CdPbSe<sub>2</sub> (cadmium lead selenide) in P4/mmm / vdW-DF2 / unit cell volume: 119.5 Å³ / number of atoms in the cell: 4 / volume per atom: 29.87 Å³
NaC (sodium carbide) in Immm / HSE06 / unit cell volume (Z = 4): 141.8 Å³
CsCdBr3 in P63/mmc / PBEsol / unit cell volume (10 atoms): 338.3 Å³
VO<sub>2</sub> (vanadium oxide) in I4/m / PBEsol / unit cell volume (Z = 8): 280.4 Å³
Mg<sub>2</sub>HgCdS<sub>4</sub> (magnesium mercury cadmium sulfide) in I-42m / r²SCAN / unit cell volume: 385.9 Å³ / number of formula units Z: 2 / volume per atom: 24.12 Å³
ordered In<sub>0.8</sub>Ga<sub>0.2</sub>As<sub>0.2</sub>Sb<sub>0.8</sub> in Imm2 / PET-OMat-S (machine-learned potential) / unit cell volume (20 atoms): 675.5 Å³
ordered CdGe<sub>0.5</sub>Si<sub>0.5</sub>O<sub>3</sub> in R3 / MACE-MPA-0 (machine-learned potential) / unit cell volume (hexagonal axes, 30 atoms): 338.1 Å³
RhCo in P-6m2 / PBE / unit cell volume (2 atoms): 25.65 Å³ / volume per atom: 12.82 Å³
intermetallic SrHfPt<sub>2</sub> in P4/mmm / PBEsol / unit cell volume: 83.90 Å³ / number of atoms in the cell: 4
intermetallic TaRh<sub>2</sub> in I4<sub>1</sub>/amd / PBEsol / unit cell volume (24 atoms): 352.4 Å³ / volume per atom: 14.69 Å³
SrCa2Tl2As4 in C2/m / HISS / unit cell volume: 536.8 Å³ / number of formula units Z: 2
K<sub>2</sub>FeGe<sub>3</sub>Se<sub>8</sub> in P2<sub>1</sub> / revPBE (remark: it relaxed far from the starting structure) / unit cell volume (Z = 4): 1920 Å³